{"compound": "Na2PbInCl5", "space_group": "Cmc2_1, #36", "method": "r2SCAN+rVV10", "electron occupation of the 6s subshell per lead atom": 2.0, "occupied Pb 6s band centre relative to the VBM [eV]": -6.53, "electron occupation of the 6p subshell per lead atom": 1.3, "electron occupation of the 5s subshell per indium atom": 1.9, "occupied In 5s band centre relative to the VBM [eV]": -2.06, "electron occupation of the 5p subshell per indium atom": 0.8}
{"compound": "Si(PO4)(OH)", "space_group": "C2/c, #15", "method": "r2SCAN", "electron occupation of the 2p subshell per oxygen atom": 5.1, "occupied O 2p band centre relative to the VBM [eV]": -3.59}
{"compound": "Ba4Bi2S", "space_group": "I4/mmm, #139", "method": "r2SCAN+rVV10", "electron occupation of the 5p subshell per barium atom": 6.0, "occupied Ba 5p band centre relative to the VBM [eV]": -13.87, "electron occupation of the 6s subshell per bismuth atom": 1.9, "occupied Bi 6s band centre relative to the VBM [eV]": -9.41, "electron occupation of the 6p subshell per bismuth atom": 4.9, "occupied Bi 6p band centre relative to the VBM [eV]": -0.90}
{"compound": "Na4ZnU3N8", "space_group": "R-3m, #166", "method": "r2SCAN", "electron occupation of the 2p subshell per nitrogen atom": 3.9, "occupied N 2p band centre relative to the VBM [eV]": -2.06}